monoclinic In2AlP2As in Cm; DFT-PBEsol (remark: doubtful); static k value: 13.6
tetragonal Li2ClBr in P-4m2, under 2 GPa pressure; DFT-PBEsol; static k value: 4.4